[PET-MAD-S 1.6 (machine-learned potential)] spinel magnesium indium oxide: unit cell volume = 713.9 Å³, number of formula units Z = 8